Calculated properties

According to HSE06 hybrid DFT, As4 Cu6 Mg2 Na4 S13 (I$\bar{4}$2m, No. 121) has a net magnetic moment of 0.00 μB/formula unit. At the r2SCAN meta-GGA level, Ac1 Be2 Pd3 (P6/mmm, No. 191) shows a net magnetic moment of 0.00 μB/formula unit. At the r2SCAN meta-GGA level, Ba1 O6 Te1 Zr1 (P$\bar{6}$c2, No. 188) shows a net magnetic moment of 0.00 μB/formula unit. According to r2SCAN meta-GGA, B2 Fe1 Ir5 Mg2 (P4/mbm, No. 127) has a net magnetic moment of 0.00 μB/formula unit.